Ag2HgSnTe3S (space group Cm) by r2SCAN + spin-orbit coupling (remark: The undoped crystal's own electrons and holes change the coefficient by 10 μV/K or more up to 10¹⁸ per cm³ at 300 K, up to 10¹⁹ at 600 K and up to 10²⁰ at 900 K, and the second set's often at heavier doping and lower temperature too. Those values, of which some even have their sign reversed, hang on the gap, and on giving electrons and holes the same relaxation time. r2SCAN usually makes a gap too narrow. HSE06 gives these bands a gap of 0.43 eV) -> S_undoped(300 K) -141 μV K⁻¹, S_undoped(600 K) -117 μV K⁻¹, S_undoped(900 K) -102 μV K⁻¹
MnRhZn6 (space group P-6m2) by DFT-r2SCAN -> Mn 3d partial density of states at the Fermi level per eV per Mn atom 0.42, Rh 4d partial density of states at the Fermi level per eV per Rh atom 0.52, Zn 3d partial density of states at the Fermi level per eV per Zn atom 0.008
Nb6Co16Si7 (space group Fm-3m) by DFT-r2SCAN (remark: metallic, and in good metals electrons carry most of the heat) -> bulk modulus divided by modulus of rigidity 1.72, longitudinal sound velocity vL 7.09 km/s, vt 4.06 km/s, mean sound velocity vm 4.51 km/s, θD 587 K, κL,min 1.6 W/(m·K)
Re2OCl8 (space group C2/m) by r2SCAN+rVV10 -> magnetization M 0.00 μB per atom
Ti5Mn4Ag (space group P4/mmm) by DFT-r2SCAN -> ΔEf -0.10 eV per atom
ZrTa3N6 (space group P2_1/m) by DFT-HSE06 -> theoretical bandgap 0.00 eV
zinc-blende AgI(110)/tetragonal HgCdTe2(100) [zincblende (110)] interface, lattice match 2 by DFT-HSE06 (remark: not checked against measurements) -> valence-band edge of AgI above that of HgCdTe2 -0.57 eV, conduction-band edge of AgI above that of HgCdTe2 1.25 eV
MgTiIrGa (space group F-43m) by DFT-r2SCAN -> rms atomic displacement of magnesium per Cartesian direction at 0 K 0.052 Å, rms atomic displacement of titanium per Cartesian direction at 0 K 0.042 Å, rms atomic displacement of iridium per Cartesian direction at 0 K 0.033 Å, rms atomic displacement of gallium per Cartesian direction at 0 K 0.047 Å
CaPd6Ga12 (space group R-3m) by DFT-r2SCAN -> Im ε_inter at ħω = 3 eV 13, Im ε_inter at ħω = 5 eV 6.4
Cu2ZrSe3 (space group C2/m) by DFT-r2SCAN -> elastic stiffness constant C11 103 GPa, elastic stiffness constant C12 34.4 GPa, elastic stiffness constant C13 34.5 GPa, elastic stiffness constant C22 113 GPa, elastic stiffness constant C23 34.9 GPa, elastic stiffness constant C33 73.8 GPa
CuInZrSe3 (space group Cmcm), zirconium monovacancy, growth conditions giving the lowest defect formation energy by r2SCAN with HSE06 band edges -> defect formation enthalpy with the Fermi energy at midgap 1.08 eV
Cs5PuO6 (space group C2/m) by r2SCAN+U -> opposite-spin valence band edge below the VBM 0.02 eV, absolute difference between majority- and minority-spin CBM energies 0.24 eV
Sr2Cu3ZnGe4 (space group P-4m2) by DFT-r2SCAN -> CIELAB lightness 70, a* value 10, CIELAB b* 5, CIE 1976 a,b chroma 11
LaY3Mn4Si4 (space group P4mm) by DFT-r2SCAN -> d(log moment)/d(log volume) 0.57, bulk modulus 78.6 GPa
CuGaSeS (space group Cc), (010) face, terminated by Cu over GaSeS, from the bulk band edges by DFT-r2SCAN -> conduction band minimum below the vacuum level 4.29 eV
LaPtPdIn2 (space group P4/nmm) by OFR2 -> theoretical bandgap 0.00 eV
Ca2ScMoO6 (space group C2/m) by DFT-r2SCAN -> density of states within about 0.2 eV of the Fermi energy 0.277 states/eV per atom
C6H16Ag2Br4N2 (space group P2_1/c) by r2SCAN+rVV10 -> energy above hull (E_hull) 76 meV per atom, E_coh 3.82 eV per atom, volumetric mass density 3.10 g/cm^3
LaRuZn2 (space group Pnma) by DFT-r2SCAN -> volume-normalized absorption cross section of a small nanosphere in water (400–700 nm) 13 μm²/μm³, volume-normalized absorption cross section of a small nanosphere in water (700–1350 nm) 4.8 μm²/μm³
MgAgZn2 (space group I-4m2), (100) face, 4.1 Å thick film by DFT-HSE06 (remark: doubtful: it includes the strain energy of another functional's geometry) -> surface energy 0.80 J/m2
cubic Laves phase Au2Bi by r2SCAN+rVV10 -> volumetric mass density 15.77 g/cm^3, decomposition energy (negative if stable) 14 meV per atom, E_coh 3.38 eV per atom, N(EF) 0.21 per eV per atom [measured: density = 15.46 g/cm³ (maldonite)]
CaPdIn (space group Pnma), (001) face, terminated by In over Pd by DFT-r2SCAN -> isotropic part of the surface stress tensor (positive for tension) 0.5 N/m
InAl4Sb5 (space group Imm2) by GW (G0W0@r2SCAN) -> theoretical smallest direct band-gap energy Eg,dir 1.88 eV, spectral weight of the quasiparticle peak at the VBM 0.78, Z factor at the conduction band edge 0.79, theoretical electronic band gap Eg with SOC included 1.65 eV, theoretical lowest direct energy gap with spin–orbit effects 1.79 eV
C16H24B2P2 (space group P-1) by r2SCAN+D3(BJ) -> effective mass of electrons 2.12 m_0
Hf8Ti24CuC20S16 (space group P-3m1) by DFT-r2SCAN -> volume 13.1 A^3/atom
TiW (space group Amm2), (001) face, terminated by Ti3W over Ti and, on the other side, terminated by 3 W over Ti by DFT-r2SCAN -> average surface energy 2.59 J/m2, tensile surface stress averaged over both faces and all in-plane directions 1.6 N/m
ScGaSe2Te (space group Imm2) by PET-OMAD-S (machine-learned potential) -> volume 25.1 A^3/atom
Ni4CoFeS8 (space group F-43m) by DFT-r2SCAN -> Curie point temperature 662 K, mean-field ordering temperature 793 K, Weiss temperature θW 764 K, energy span of the magnon dispersion 261 meV
Fe2Rh (space group Cmmm) by DFT-r2SCAN -> bulk modulus B0 210 GPa
La2Pd4InAl3 (space group C222), neutral antisite palladium on the aluminum sublattice (4-fold site), simulation box of 30 atoms by DFT-r2SCAN -> mean radial shift ⟨Δr⟩ of the defect's first neighbours (negative if inward) 0.189 Å, maximum atomic displacement in the host lattice 0.192 Å
Fr3SiSe3 (space group C2/m) by r2SCAN+rVV10 -> energy above hull (E_hull) 0.0 meV per atom, volumetric mass density 5.65 g/cm^3, heat of formation with spin-orbit effects included -1.208 eV per atom
Zr2Se (space group P6_3/mmc) by DFT (LDA) -> minimum optical phonon frequency ω_min at the Γ point (imaginary modes negative) 80.42 cm-1